DFT results

crystal & symmetry & theory & formation energy relative to the convex hull [meV atom⁻¹] & cohesive energy [eV per atom] & electronic DOS g(EF) [per eV per atom] & band value of the electronic specific heat coefficient [mJ/(mol K²)] & mass per unit volume [g/cm³] \\
\hline
ScNi2Al2 & P4/nmm & r2SCAN meta-GGA & 138 & 4.62 & 0.54 & 6.40 & 4.79 \\